DFT results

- CsRbMgFeH6 [P3m1]: PET-OMat-S (machine-learned potential) unit-cell volume (Z = 1) 163.1 Å³, volume per atom 16.31 Å³
- TiV2SSe5 [P3m1]: r2SCAN+rVV10 unit-cell volume (Z = 1) 185.4 Å³, volume per atom 20.60 Å³